Simulation summary

Task: estimate the HSE06 hybrid DFT result for Cd substituting for Cu in a sheet of CuC4N2H4Cl2 (1 in 4).
Answer: lattice parameter a 3.833 angstrom, unit cell dimension b 7.017 angstrom, geometric thickness (center to center of the outermost atoms) 4.101 angstrom, average bond length at the dopant site (2 nearest neighbors) 2.324 angstrom and relative change in area per atom 1.975 %